[r²SCAN] TlSr4Al2O9 (I4/mmm): 6s-projected electron count per Tl site in the occupied bands = 0.9, mean energy of the filled thallium 6s states measured from the Fermi level = -5.05 eV, 6p-projected electron count per Tl site in the occupied bands = 0.8, mean energy of the filled thallium 6p states measured from the Fermi level = -2.40 eV, 3p-projected electron count per Al site in the occupied bands = 0.7, mean energy of the filled aluminum 3p states measured from the Fermi level = -3.60 eV
[r2SCAN+U] (V0.625Ga0.375)2O3 (C2/c), disordered solid solution: enthalpy of mixing = 18.2 meV per atom, enthalpic interaction parameter = 0.194 eV per shared site, density = 5.44 g/cc, volume expansion relative to Vegard's rule = 0.5 %
[r²SCAN] La2YScP4 (P2/m): free-carrier plasma frequency = 1.06 eV, v_F,rms = 3.91 ×10⁵ m/s, electrical resistivity times electron MFP = 185 ×10⁻¹⁶ Ω m², minimum plasma frequency = 0.99 eV, largest principal plasma frequency = 1.17 eV, resistivity–mean free path product along the best axis = 155 ×10⁻¹⁶ Ω m²
[r²SCAN] La2GaSi2 (Immm): calculated bandgap = 0.00 eV
[r2SCAN+rVV10] cubic MgSe2(100) covered by orthorhombic InBr(010): work of separation W_sep = 0.35 J/m^2, shortest distance across the interface = 3.04 Å, dipole potential step across the interface = -0.32 eV
[r²SCAN] WPt2 (Immm): wavenumber shift per unit pressure of the highest-lying mode = 1.2 cm-1/GPa, Grüneisen parameter of the highest-frequency mode = 2.10, minimum of −∂ln ω_i/∂ln V over modes with ω_i ≥ 50 cm-1 = 2.1, bulk modulus of elasticity = 314 GPa
[r2SCAN+U] CoBO3 (R-3c), 600 K: cubic anharmonic force as a percentage of the harmonic force at classical thermal displacements = 17, 4ph percentage of the scattering rate of heat-carrying modes = 5, percentage of κ_lat carried by phonon coherences = 2
[PBEsol] Ca3MgO (Pm-3m): density of states N(E) averaged over approximately E_F ± 0.2 eV = 0.592 states/eV per atom